Q: What does HSE06 with spin–orbit coupling give for hole-type charge carriers in chalcopyrite magnesium silicon arsenide?
A: The peak relaxation-time-normalized power factor at room temperature is 13 ×10¹⁰ W/(m K² s), the peak relaxation-time-normalized power factor at 600 K is 39 ×10¹⁰ W/(m K² s) and the peak relaxation-time-normalized power factor at 900 K is 58 ×10¹⁰ W/(m K² s).

Q: What does r²SCAN give for Dy2CoGe2 in C2/m?
A: The volume is 19.6 Å^3/atom.

Q: What does r2SCAN+rVV10 give for monoclinic strontium silver chromium telluride SrAgCrTe₃ in P2₁/m?
A: The second-order elastic constant C46 is -3.0 GPa.

Q: What does r²SCAN give for orthorhombic Zr₃Rh₄Ge₂Si₂ in Immm?
A: The color coordinate L* is 78, the CIELAB a* is -2, the CIELAB b* is 3 and the chroma C* is 3.